Computed values

[r2SCAN+SOC] VCuK2S4 in No. 70, free carriers (electrons) (remark: The undoped crystal's own electrons and holes change the coefficient by 10 μV/K or more up to 10¹⁸ per cm³ at 900 K, and the second set's often at heavier doping and lower temperature too. Those values hang on the gap, and on giving electrons and holes the same relaxation time. r2SCAN usually makes a gap too narrow. HSE06 gives these bands a gap of 2.29 eV): maximum PF/τ at 300 K = 9.6 ×10¹⁰ W/(m K² s), maximum PF/τ at 600 K = 16 ×10¹⁰ W/(m K² s), maximum PF/τ at 900 K = 18 ×10¹⁰ W/(m K² s)
[r2SCAN+rVV10] SnCdMgCl6 in No. 163: formation energy relative to the convex hull = 31 meV atom⁻¹, energy of cohesion = 3.20 eV per atom, volumetric mass density = 3.41 g cm⁻³, formation enthalpy with spin-orbit coupling = -1.589 eV per atom